| crystal | space group | system | theory | remark | magnetic moment per atom [μ_B/atom] |
|---|---|---|---|---|---|
| MgCuZn3 | P1 | - | DFT (PBEsol) | - | 0.0 |
| Be3SiPS2Cl3 | Pna21 | - | r2SCAN+rVV10 | - | 0.0 |
| Ni11Ge3Si3 | P-62m | - | DFT (r2SCAN) | - | 0.0 |
| Cs4Mn3F10 | I4/mmm | - | r2SCAN+U | - | 0.0 |
| Ce3Ni2Si4 | C2/m | - | DFT (r2SCAN) | - | 0.0 |
| Ca3Fe2O4Cl2 | I4/mmm | in the Sr3Fe2O4Cl2 lattice | BEEF-vdW | - | 0.6 |
| BaMnNiP2 | I-4m2 | - | DFT (r2SCAN) | - | 0.6 |
| Li2Fe3(P2O7)2 | P2_1/c | - | r2SCAN+U | - | 0.0 |
| NiHf3S6 | R3 | - | DFT (r2SCAN) | - | 0.0 |
| Cu2MgSiSe3S | Cm | - | hybrid DFT (HSE06) | - | 0.0 |
| Ni6SnS2 | I4mm | - | DFT (r2SCAN) | - | 0.0 |
| Bi4MnS7 | C2/m | - | DFT (r2SCAN) | - | 0.0 |
| Na3Cu3P2 | R-3m | - | DFT (r2SCAN) | - | 0.0 |
| Li3Mn4CuP4 | P4/nmm | - | DFT (r2SCAN) | - | 0.0 |
| Sc2TiAl3 | P63/mmc | - | DFT (r2SCAN) | - | 0.0 |
| C12H36Cl12O6S6Tc3 | P-1 | - | hybrid DFT (HSE06) | - | 0.1 |
| LaFe4Sb12 | Im-3 | - | B3LYP | in its own antiferromagnetic order | 0.0 |
| BiO2 | R3m | - | DFT (r2SCAN) | - | 0.2 |
| Ba4Zn3Si | Pmm2 | - | DFT (r2SCAN) | - | 0.1 |
| UCoP2 | P4/nmm | - | DFT (LDA) | - | 0.1 |
| Lu2Hf2Ti2Ga3N3 | Cmc2_1 | - | DFT (r2SCAN) | - | 0.0 |
| cryolite-type Na3MnF6 | - | - | r2SCAN+U | - | 0.4 |
| TlMnCr2O8 | C2/m | - | r2SCAN+U | - | 0.0 |
| LiBa3US6 | R-3c | - | r2SCAN+rVV10 | - | 0.0 |
| Sc4Ti2CO3N2 | P-3m1 | - | DFT (r2SCAN) | - | 0.0 |
| CaLa2Zn2 | P4/mbm | - | DFT (r2SCAN) | - | 0.2 |
| CuNi3O6 | Cmmm | - | DFT (r2SCAN) | - | 0.1 |
| CuMgSnS4 | Imma | - | DFT (r2SCAN) | - | 0.0 |
| NaMnScTe3 | Cmcm | - | r2SCAN+rVV10 | - | 0.0 |
| La3NiAl3Ge2 | P-62m | - | DFT (r2SCAN) | - | 0.0 |
| MgNiN | P4/mmm | (110) surface, 8.8 Å film | DFT (r2SCAN) | - | 0.3 |
| Ce3Ga3Ge2O10S3 | P-62c | - | AM05 | - | 0.1 |